{"formula": "RhCu4Zn5", "sg": "P4/mmm", "xc": "r2SCAN meta-GGA", "volume of the unit cell (Z = 1) [Å³]": 126.2}
{"formula": "CrO2F2", "sg": "P21/c", "xc": "r²SCAN+rVV10", "volume of the unit cell (Z = 4) [Å³]": 244.4}